Computed values

Compound; Symmetry; Method; Result
orthorhombic CaLaRhCu; Amm2; r2SCAN; "convex hull distance ΔE_hull 28 meV per atom; cohesive energy per atom 4.27 eV atom⁻¹; density of states at the Fermi level 0.60 per eV per atom; Sommerfeld parameter γ from the bare DOS at E_F 5.68 mJ/(mol K²); density 6.11 g/cc"
hexagonal LiRhCu6; P-6m2; r2SCAN; "convex hull distance ΔE_hull 20 meV per atom; cohesive energy per atom 3.83 eV atom⁻¹; density of states at the Fermi level 0.43 per eV per atom; Sommerfeld parameter γ from the bare DOS at E_F 8.16 mJ/(mol K²); density 8.54 g/cc"
tetragonal La2PtCu3Al4; P-4m2; r2SCAN; "convex hull distance ΔE_hull 57 meV per atom; cohesive energy per atom 4.56 eV atom⁻¹; density of states at the Fermi level 0.66 per eV per atom; Sommerfeld parameter γ from the bare DOS at E_F 15.6 mJ/(mol K²); density 6.78 g/cc; formation energy per atom including spin-orbit coupling -0.595 eV atom⁻¹"
monoclinic La6CoAu2N; P21/c; r2SCAN; "convex hull distance ΔE_hull 78 meV per atom; cohesive energy per atom 4.63 eV atom⁻¹; density of states at the Fermi level 0.92 per eV per atom; Sommerfeld parameter γ from the bare DOS at E_F 21.7 mJ/(mol K²); density 7.90 g/cc; formation energy per atom including spin-orbit coupling -0.655 eV atom⁻¹"
tetragonal LaTa2Fe3; P4/mmm; r2SCAN; "convex hull distance ΔE_hull 225 meV per atom; cohesive energy per atom 5.49 eV atom⁻¹; density of states at the Fermi level 0.67 per eV per atom; Sommerfeld parameter γ from the bare DOS at E_F 9.48 mJ/(mol K²); density 11.14 g/cc; formation energy per atom including spin-orbit coupling 0.143 eV atom⁻¹"
V2CrIr9; P4/mmm; r2SCAN; "convex hull distance ΔE_hull 19 meV per atom; cohesive energy per atom 6.85 eV atom⁻¹; density of states at the Fermi level 0.64 per eV per atom; Sommerfeld parameter γ from the bare DOS at E_F 18.2 mJ/(mol K²); density 18.86 g/cc; formation energy per atom including spin-orbit coupling -0.434 eV atom⁻¹"
NaVSe2F2; P21; r2SCAN; "convex hull distance ΔE_hull 195 meV per atom; cohesive energy per atom 3.94 eV atom⁻¹; density of states at the Fermi level 0.38 per eV per atom; Sommerfeld parameter γ from the bare DOS at E_F 5.34 mJ/(mol K²); density 3.77 g/cc"
monoclinic Y4BBr6; C2/c; r2SCAN+rVV10; "convex hull distance ΔE_hull 0.0 meV per atom; cohesive energy per atom 4.72 eV atom⁻¹; density of states at the Fermi level 0.30 per eV per atom; Sommerfeld parameter γ from the bare DOS at E_F 7.7 mJ/(mol K²); density 4.60 g/cc"